{"compound": "triclinic (C8H12N2)(C2H2O4)", "space_group": "P-1", "method": "r2SCAN+rVV10 shifted to the HSE06 gap", "onset of direct absorption at 1 per μm [eV]": 4.28, "theoretical onset above band gap [eV]": 0.00, "onset of direct absorption at 10 per μm [eV]": 4.49, "direct absorption at 589 nm [per μm]": 0.00, "efficiency of an ideal solar cell 0.5 μm thick by direct absorption [%]": 0.0}
{"compound": "monoclinic ordered Zr0.5Ti0.5S3", "space_group": "Pm", "method": "r2SCAN and r2SCAN+rVV10", "remark": "signs depend on the cell's orientation", "Pockels coefficient (r42) [pm/V]": -2.72, "Pockels coefficient (r33) [pm/V]": 2.48, "Pockels coefficient (r51) [pm/V]": -1.42, "Pockels coefficient (r13) [pm/V]": -0.90, "Pockels coefficient (r23) [pm/V]": -0.67, "Pockels coefficient (r62) [pm/V]": -0.36}